Compound	Space group	Method	Remark	Result
KCa2LaFe2O6(TeO3)	P21	r2SCAN meta-GGA	-	crystal density 4.56 g/cm3; E_hull (compound itself excluded from the hull) 65 meV/atom; cohesive energy 5.23 eV per atom
non-crystalline Ge₄₆Sb₁₆Se₃₈	-	r²SCAN+rVV10	a learned potential made the glass	mass per unit volume 5.094 g/cm3; Young modulus 36.142 GPa; mean coordination number 3.113; average bond length d_avg 2.529 Å; energy of formation -0.050 eV per atom